First-principles data

Crystal  Space group  Method  Remark  Total spin moment [μB/formula unit]
InAgAu₂Co  P3m1, #156  HSE06 hybrid DFT  another spin order may be lower  2.03
Y2Au3Si  Cm  r2SCAN meta-GGA  -  0.00